First-principles data

SnHgCu2Te3S (Cm, No. 8), holes in the valence band by r2SCAN with spin–orbit coupling (remark: The undoped crystal's own electrons and holes change the coefficient by 10 μV/K or more up to 10²⁰ per cm³ at 300 K, up to 10²⁰ at 600 K and up to 10²⁰ at 900 K, and the second set's often at heavier doping and lower temperature too. Those values, of which some even have their sign reversed, hang on the overlap, and on giving electrons and holes the same relaxation time. r2SCAN can close a real gap. HSE06 gives these bands a gap of 0.25 eV) → Seebeck coefficient at 600 K (doping 1e+18 per cm³) -10 μV/K, Seebeck coefficient at 600 K (doping 1e+19 per cm³) 1 μV/K, Seebeck coefficient at 600 K (doping 1e+20 per cm³) 74 μV/K, Seebeck coefficient at 600 K (doping 1e+21 per cm³) 87 μV/K
KDy(SO4)2·H2O (P2_1/c, No. 14), (011) facet, top layer H, then 2 O (out of O2H), half a plane of K2O2H2, H (out of O2H) and O by r²SCAN → outer atoms move out from slab middle (H) -0.72 Å
Au2SrSb (Cmcm, No. 63) by r²SCAN → volume 24.2 Å³ per atom
SrY2RhO6 (P21/c) by HSE06 → calculated least direct gap 1.87 eV
Ge5Si (P-62m, No. 189) by HSEsol → calculated band gap 0.57 eV
GaLaBr4 (C2/m, No. 12) by r2SCAN+rVV10 → hole density of states mass 5.2 m_e, effective density of valence states at 300 K 3e+20 per cm³, distance to the next valence band 1.15 eV
BiGa2Cs2AsO (Cm, No. 8) by SCAN+rVV10 → energy of mixing from Cs2Ga2As2O and Cs2Ga2Bi2O in the C2/m structure 30.43 meV/atom
Mn3O4 (I4_1/amd, No. 141) by r²SCAN → lattice constant a 5.745 Å, lattice constant c 9.432 Å [measured: a = 5.75, c = 9.42 Å (tetragonal)]
ZrMg2SiO6 (R3, No. 146) by HSE06 (remark: doubtful) → hole mass (harmonic mean over directions) 3.061 m_e
CoNa5O4 (Pbca, No. 61) by r2SCAN+U shifted to the HSE06 gap → onset of direct absorption at 1 per μm 3.20 eV, calculated onset above band gap 0.11 eV, onset of direct absorption at 10 per μm 3.72 eV, direct absorption at 589 nm 0.00 per μm, efficiency of an ideal solar cell 0.5 μm thick by direct absorption 1.7 %
monoclinic HfO2, Si_Hf–V_Hf complex by HSE06 (remark: the host may rearrange around Si_Hf–v_Hf(0); Si_Hf–v_Hf can rearrange into a lower defect; the host may rearrange around v_Hf(0)) → binding energy (positive if they attract) (between neutral defects) 1.03 eV
Zn2Au4Sr (I4/mmm, No. 139) by r²SCAN → electrons per atom (filled shells, Au 5d) 9.8, band centre from the Fermi level (filled shells, Au 5d) -4.71 eV, electrons per atom (filled shells, Zn 3d) 10, band centre from the Fermi level (filled shells, Zn 3d) -7.62 eV
SiSe2F5 (C2/m, No. 12) by r2SCAN+rVV10 → reflectance (450 nm) 14 %, reflectance (550 nm) 11 %, reflectance (633 nm) 9 %, reflectance (650 nm) 9 %
GaTaPt2 (P4/mmm, No. 123) by r²SCAN → field gradient's asymmetry (Ta) 0.00, field gradient Vzz (Ga) -2.66 ×10²¹ V/m², field gradient's asymmetry (Ga) 0.00
PbCoSiO4 (P21) by r2SCAN+U → energy above competing phases 0 meV/atom
CrCuBaSe3 (P2_1/m, No. 11) by r²SCAN → electrons per atom (filled shells, Ba 5p) 6.0, band centre from the valence band top (filled shells, Ba 5p) -13.74 eV, electrons per atom (filled shells, Cu 3d) 9.8, band centre from the valence band top (filled shells, Cu 3d) -2.31 eV, electrons per atom (filled shells, Cr 3d) 4.7, band centre from the valence band top (filled shells, Cr 3d) -2.87 eV